{"formula": "L12 TiPd3", "sg": "Pm-3m", "xc": "r2SCAN meta-GGA", "unit cell volume (Z = 1) [Å³]": 59.22, "volume per atom [Å³]": 14.80}
{"formula": "monoclinic ZrTi5N6", "sg": "C2/m", "xc": "PET-OMat-S (machine-learned potential)", "cell volume V [Å³]": 242.1, "number of formula units Z": 2, "volume per atom [Å³]": 10.09}
{"formula": "orthorhombic SrLaOs2Ir2Si4", "sg": "C222", "xc": "r2SCAN meta-GGA", "unit cell volume [Å³]": 358.0, "number of formula units Z": 2}
{"formula": "trigonal LaPtAlO6", "sg": "P312", "xc": "MACE-MPA-0 (machine-learned potential)", "volume of the conventional unit cell [Å³]": 118.6, "number of formula units Z": 1, "volume per atom [Å³]": 13.18}
{"formula": "monoclinic HfVMoSi6", "sg": "P2", "xc": "DFT (PBE)", "volume of the unit cell (9 atoms) [Å³]": 127.8}
{"formula": "cubic BaSrF4", "sg": "Fd-3m", "xc": "DFT (PBE)", "volume of the conventional unit cell [Å³]": 1789, "number of atoms in the cell": 96, "volume per atom [Å³]": 18.64}
{"formula": "AlB3N2P2", "sg": "Pmm2", "xc": "GFN1-xTB (tight binding)", "conventional cell volume (Z = 1) [Å³]": 98.80, "volume per atom [Å³]": 12.35}
{"formula": "tetragonal manganese gallium sulfide (MnGa2S4)", "sg": "I-4", "xc": "MACE-MPA-0 (machine-learned potential)", "unit cell volume (14 atoms) [Å³]": 312.7}
{"formula": "Heusler TiRu2Al", "xc": "r2SCAN meta-GGA", "cell volume (16 atoms) [Å³]": 221.8}
{"formula": "tetragonal HfPdGa2", "sg": "P4/mmm", "xc": "HISS", "volume of the conventional unit cell (4 atoms) [Å³]": 65.71}
{"formula": "alpha-quartz germanium(IV) oxide", "xc": "rigid-ion Morse (force field)", "unit cell volume (9 atoms) [Å³]": 149.6}
{"formula": "rhombohedral In3S2", "sg": "R-3m", "xc": "r2SCAN+SOC", "unit cell volume (hexagonal axes, Z = 3) [Å³]": 372.0}
{"formula": "NbCo3", "sg": "P63/mmc", "xc": "SevenNet-0 (machine-learned potential)", "unit-cell volume [Å³]": 96.78, "number of formula units Z": 2, "volume per atom [Å³]": 12.10}
{"formula": "SiGeO4", "sg": "Cmmm", "xc": "DFT (PBEsol)", "unit cell volume [Å³]": 103.4, "number of formula units Z": 2}
{"formula": "hexagonal BaSrCu2", "sg": "P-6m2", "xc": "r2SCAN+rVV10", "cell volume [Å³]": 261.0, "number of formula units Z": 2}
{"formula": "YCoOsGe2", "sg": "I-4m2", "xc": "AM05", "cell volume (Z = 2) [Å³]": 165.1, "volume per atom [Å³]": 16.51}
{"formula": "rhombohedral LiSn2As2", "sg": "R-3m", "xc": "rev-vdW-DF2", "cell volume V (hexagonal axes) [Å³]": 367.2, "number of formula units Z": 3}
{"formula": "Sc2Ge2Te5", "sg": "P3m1", "xc": "DFT-LDA", "volume of the unit cell [Å³]": 244.2, "number of formula units Z": 1}
{"formula": "NaCo2ThN2", "sg": "P42/nnm", "xc": "r2SCAN meta-GGA", "cell volume [Å³]": 178.9, "number of atoms in the cell": 12, "volume per atom [Å³]": 14.91}
{"formula": "trigonal GaAlNP", "sg": "P3m1", "xc": "PET-OMat-S (machine-learned potential)", "cell volume (4 atoms) [Å³]": 63.74}
{"formula": "ZnHgTe2", "sg": "P-4m2", "xc": "DFT (PBEsol)", "cell volume V [Å³]": 124.1, "number of formula units Z": 1}
{"formula": "KCd2Mg2As3", "sg": "R-3m", "xc": "vdW-DF-cx", "cell volume V (hexagonal axes, 24 atoms) [Å³]": 610.7}
{"formula": "rhombohedral La2ZnAl3", "sg": "R-3m", "xc": "DFT-LDA", "volume of the unit cell (hexagonal axes, Z = 3) [Å³]": 375.3}
{"formula": "Zr2CN", "sg": "P-3m1", "xc": "DFT (PBEsol)", "unit-cell volume (Z = 1) [Å³]": 49.12}
{"formula": "orthorhombic PbZnSSe", "sg": "Pmm2", "xc": "PET-MAD-S 1.6 (machine-learned potential)", "cell volume V [Å³]": 113.1, "number of atoms in the cell": 4}
{"formula": "hexagonal Hf3Zr3CoAlIn", "sg": "P-6", "xc": "mBEEF", "unit-cell volume (9 atoms) [Å³]": 179.6}
{"formula": "tetragonal Ba4PBiO", "sg": "I4mm", "xc": "HSE06 hybrid DFT", "unit-cell volume (Z = 2) [Å³]": 489.1, "volume per atom [Å³]": 34.93}
{"formula": "Cu2AlS3", "sg": "Cc", "xc": "r2SCAN+rVV10", "unit-cell volume (Z = 4) [Å³]": 429.8}
{"formula": "tetragonal CrMn2AlN", "sg": "P4/mmm", "xc": "PET-OMat-S (machine-learned potential)", "unit cell volume [Å³]": 109.7, "number of formula units Z": 2}
{"formula": "orthorhombic CoZnIn", "sg": "Pmmm", "xc": "r2SCAN meta-GGA", "unit cell volume (Z = 1) [Å³]": 51.06}
{"formula": "ZrAgIn", "sg": "F-43m", "xc": "SCAN", "unit cell volume (12 atoms) [Å³]": 265.9}
{"formula": "tetragonal PtPd5As", "sg": "P4/mmm", "xc": "r2SCAN meta-GGA", "conventional cell volume (Z = 1) [Å³]": 109.5}